compound & symmetry & system & functional & remark & result \\
\hline
C$_{6}$H$_{4}$Cl$_{4}$GaNSTe & P$\bar{1}$ & - & r2SCAN+rVV10 & - & effective electron mass at 7° to the [011] direction 1.9 m₀; effective electron mass at 7° to the a* axis 7.0 m₀ \\
diamond cubic Si & Fd$\bar{3}$m & Na-Pt pair ($\mathrm{Na_{i}}$–$\mathrm{Pt_{Si}}$) & DFT-HSE06 & another spin is within 0.1 eV & total spin moment for q = +1 0 μ_B; total spin moment for q = 0 1 μ_B; total spin moment for q = -1 0 μ_B \\
LaNiP & P6$_{3}$/mmc & - & DFT-r2SCAN & - & electrical resistivity along the a axis at 300 K 50 uOhm cm; ρ (I ∥ c) at 300 K 240 uOhm cm \\
MoSiP3O11 & R-3c & - & r2SCAN+U and HSE06 & - & position of the strongest infrared absorption band 973 cm^-1; intensity of the strongest infrared line 2638 km/mol; total integrated IR intensity 13700 km/mol; frequency of the highest polar LO mode 1308 cm^-1 \\